Calculated properties

- rocksalt NaCl [Fm-3m, No. 225], ion: Na, by: vacancy, directions: 1: a learned potential (on structures that it relaxed and DFT didn't) activation energy for sodium migration by the vacancy mechanism along the most favourable path, from a machine-learned interatomic potential 0.68 eV